r²SCAN run on monoclinic SrAu7In2Si2 [C2/m] finished: energy of formation = -0.27 eV per atom
r2SCAN+rVV10 run on film of cubic lead selenide (100) on sodalite-type tetracalcium trialuminate (100) finished: work of separation = 0.700 J/m², shortest distance across = 2.35 Å, interface dipole = 1.03 eV